At the DFT (r2SCAN) level, Sr3Zn2Ga3 (Cmcm, orthorhombic) shows an interband imaginary permittivity ε″ at 0.5 eV of 58, an interband imaginary permittivity ε″ at 0.75 eV of 40, an interband imaginary permittivity ε″ at 1 eV of 21, an interband imaginary permittivity ε″ at 1.25 eV of 21, an interband imaginary permittivity ε″ at 1.5 eV of 22 and an interband imaginary permittivity ε″ at 2 eV of 17. At the DFT (r2SCAN) level, MgHfIrPt (I-4m2, tetragonal) shows an interband imaginary permittivity ε″ at 3 eV of 11 and an interband imaginary permittivity ε″ at 5 eV of 9.6. At the DFT (r2SCAN) level, Mg2Rh3Sn2 (R-3m, rhombohedral) shows an interband imaginary permittivity ε″ at 0.5 eV of 39, an interband imaginary permittivity ε″ at 0.75 eV of 15, an interband imaginary permittivity ε″ at 1 eV of 20, an interband imaginary permittivity ε″ at 1.25 eV of 21, an interband imaginary permittivity ε″ at 1.5 eV of 17 and an interband imaginary permittivity ε″ at 2 eV of 15. According to r2SCAN+rVV10, Ba2CaIr (Immm, orthorhombic) has an interband imaginary permittivity ε″ at 0.5 eV of 18, an interband imaginary permittivity ε″ at 0.75 eV of 23, an interband imaginary permittivity ε″ at 1 eV of 21, an interband imaginary permittivity ε″ at 1.25 eV of 15, an interband imaginary permittivity ε″ at 1.5 eV of 13 and an interband imaginary permittivity ε″ at 2 eV of 8.7. According to DFT (r2SCAN), A15 Mo3Al (Pm-3n) has an interband imaginary permittivity ε″ at 3 eV of 25 and an interband imaginary permittivity ε″ at 5 eV of 13. At the DFT (r2SCAN) level, Ni3SiP (Pmc21, orthorhombic) shows an interband imaginary permittivity ε″ at 0.5 eV of 61, an interband imaginary permittivity ε″ at 0.75 eV of 35, an interband imaginary permittivity ε″ at 1 eV of 38, an interband imaginary permittivity ε″ at 1.25 eV of 26, an interband imaginary permittivity ε″ at 1.5 eV of 21 and an interband imaginary permittivity ε″ at 2 eV of 23. At the DFT (r2SCAN) level, SrCuGa2 (Cmcm, orthorhombic) shows an interband imaginary permittivity ε″ at 0.5 eV of 44, an interband imaginary permittivity ε″ at 0.75 eV of 26, an interband imaginary permittivity ε″ at 1 eV of 18, an interband imaginary permittivity ε″ at 1.25 eV of 17, an interband imaginary permittivity ε″ at 1.5 eV of 17 and an interband imaginary permittivity ε″ at 2 eV of 13. According to DFT (r2SCAN), Ag2Ga10Sn (Fmmm, orthorhombic) has an interband imaginary permittivity ε″ at 3 eV of 7.7 and an interband imaginary permittivity ε″ at 5 eV of 2.2. At the DFT (r2SCAN) level, HfMnSb2 (P-3m1, trigonal) shows an interband imaginary permittivity ε″ at 0.5 eV of 14, an interband imaginary permittivity ε″ at 0.75 eV of 16, an interband imaginary permittivity ε″ at 1 eV of 19, an interband imaginary permittivity ε″ at 1.25 eV of 17, an interband imaginary permittivity ε″ at 1.5 eV of 15 and an interband imaginary permittivity ε″ at 2 eV of 14. According to DFT (r2SCAN), Rb2AgPdF6 (Fm-3m, cubic) has an interband imaginary permittivity ε″ at 3 eV of 1.1 and an interband imaginary permittivity ε″ at 5 eV of 0.27. According to DFT (r2SCAN), Fe2NiIr (I4/mmm) has an interband imaginary permittivity ε″ at 3 eV of 21 and an interband imaginary permittivity ε″ at 5 eV of 6.7. According to DFT (r2SCAN), TiRu5Ga4 (P4/mmm, tetragonal) has an interband imaginary permittivity ε″ at 3 eV of 18 and an interband imaginary permittivity ε″ at 5 eV of 8.2.